compound & space group & case & theory & remark & result \\
\hline
Bi10O12(SeO4)3 & C2 & self-trapped hole & r²SCAN & - & polaron binding energy 0.50 eV; trap level above the valence band edge 1.23 eV; strain energy of the distorted lattice 0.73 eV \\
scandium(III) telluride (Sc2Te3) & Fddd, No. 70 & hole self-trapping & r2SCAN+rVV10 & no self-trapped carrier was found & polaron binding energy 0.00 eV \\
BiInTeS2 & P21/m, No. 11 & self-localized electron & r2SCAN+rVV10 & no self-trapped carrier was found & polaron binding energy 0.00 eV \\
La4Zr3O12 & P1, No. 1 & hole self-trapping & r²SCAN & - & polaron binding energy 1.03 eV; trap level above the valence band edge 2.35 eV; strain energy of the distorted lattice 1.32 eV \\
C20H44Li2N4 & P-1, No. 2 & self-localized electron & r2SCAN+rVV10 & no self-trapped carrier was found & polaron binding energy 0.00 eV \\
LiZn(CO3)(OH) & Pmn21, No. 31 & self-localized electron & r²SCAN & - & polaron binding energy 0.53 eV; energy level below the conduction band minimum 3.08 eV; strain energy of the distorted lattice 2.55 eV \\
boron carbide (B4C) & Cm, No. 8 & self-localized electron & r²SCAN & no self-trapped carrier was found & polaron binding energy 0.00 eV \\
Ca2Mg(PO4)2·2H2O & P-1, No. 2 & hole self-trapping & r²SCAN & - & polaron binding energy 1.02 eV; trap level above the valence band edge 2.48 eV; strain energy of the distorted lattice 1.46 eV; hopping barrier 0.43 eV \\
Ba3(BO3)As & P63/mmc & self-trapped hole & r²SCAN & no self-trapped carrier was found & polaron binding energy 0.00 eV \\
Ba2MgGe2O7 & P-421m & self-trapped electron & r²SCAN & - & polaron binding energy 0.24 eV; energy level below the conduction band minimum 2.33 eV; strain energy of the distorted lattice 2.09 eV \\
strontium dialuminate (SrAl4O7) & C2/c, No. 15 & self-localized electron & r²SCAN & no self-trapped carrier was found & polaron binding energy 0.00 eV \\
BaNb2O4 & Pbcm, No. 57 & hole self-trapping & r²SCAN & no self-trapped carrier was found & polaron binding energy 0.00 eV \\
BaSi4O9 & P-6c2, No. 188 & hole self-trapping & r²SCAN & - & polaron binding energy 0.69 eV; trap level above the valence band edge 1.95 eV; strain energy of the distorted lattice 1.26 eV; hopping barrier 0.06 eV \\
GeAt4O12 & P-1, No. 2 & hole self-trapping & r²SCAN & - & polaron binding energy 0.17 eV; trap level above the valence band edge 1.35 eV; strain energy of the distorted lattice 1.18 eV \\
BaAl2Ge2O8 & C2/c & self-trapped hole & r²SCAN & - & polaron binding energy 0.93 eV; trap level above the valence band edge 2.35 eV; strain energy of the distorted lattice 1.42 eV; hopping barrier 0.29 eV \\
tetragonal hafnium oxide & - & self-localized electron & r²SCAN & - & polaron binding energy 0.34 eV; energy level below the conduction band minimum 1.47 eV; strain energy of the distorted lattice 1.13 eV; hopping barrier 0.05 eV \\
MgZnTe2 & I-42d & self-trapped hole & r2SCAN+rVV10 & no self-trapped carrier was found & polaron binding energy 0.00 eV \\
Mg3ZnO4 & P4/mmm, No. 123 & hole self-trapping & r²SCAN & - & polaron binding energy 0.16 eV; trap level above the valence band edge 1.39 eV; strain energy of the distorted lattice 1.23 eV; hopping barrier 0.07 eV \\
CuAu-I ordered InGaAs2 & - & hole self-trapping & r2SCAN+rVV10 & no self-trapped carrier was found & polaron binding energy 0.00 eV \\
rubidium tetracyanoplatinate (Rb2Pt(CN)4) & Imma, No. 74 & self-localized electron & r²SCAN & no self-trapped carrier was found & polaron binding energy 0.00 eV \\
monoclinic AlNbO4 & C2/m & self-trapped electron & r²SCAN & - & polaron binding energy 0.38 eV; energy level below the conduction band minimum 1.20 eV; strain energy of the distorted lattice 0.82 eV; hopping barrier 0.15 eV \\
SrCuTeF & P4/nmm, No. 129 & self-localized electron & r²SCAN & no self-trapped carrier was found & polaron binding energy 0.00 eV \\
tellurantimony (antimony telluride) & - & self-localized electron & r2SCAN+rVV10 & no self-trapped carrier was found & polaron binding energy 0.00 eV \\
BaLaAuSeS2 & Cmcm & self-trapped hole & r2SCAN+rVV10 & no self-trapped carrier was found & polaron binding energy 0.00 eV \\
TiFeRuSi & F-43m, No. 216 & hole self-trapping & r²SCAN & no self-trapped carrier was found & polaron binding energy 0.00 eV \\
Zn4O(AsO4)2 & P21/c, No. 14 & hole self-trapping & r²SCAN & - & polaron binding energy 0.85 eV; trap level above the valence band edge 1.95 eV; strain energy of the distorted lattice 1.10 eV; hopping barrier 0.40 eV \\
barium tetrafluoroborate (Ba(BF4)2) & C2/m, No. 12 & self-localized electron & r²SCAN & - & polaron binding energy 0.93 eV; energy level below the conduction band minimum 2.55 eV; strain energy of the distorted lattice 1.62 eV \\
Y4Zr3O12 & P-1 & self-trapped hole & r²SCAN & - & polaron binding energy 0.74 eV; trap level above the valence band edge 2.06 eV; strain energy of the distorted lattice 1.32 eV \\
chalcopyrite magnesium silicon arsenide & - & hole self-trapping & r²SCAN & no self-trapped carrier was found & polaron binding energy 0.00 eV \\
tetragonal PbTiO3 & P4mm & self-trapped hole & r²SCAN & no self-trapped carrier was found & polaron binding energy 0.00 eV \\
Sr4BiI5 & C2/m, No. 12 & hole self-trapping & r2SCAN+rVV10 & - & polaron binding energy 0.05 eV; trap level above the valence band edge 0.51 eV; strain energy of the distorted lattice 0.46 eV \\
antimony trisulfide (Sb2S3) & P-1, No. 2 & self-localized electron & r2SCAN+rVV10 & no self-trapped carrier was found & polaron binding energy 0.00 eV \\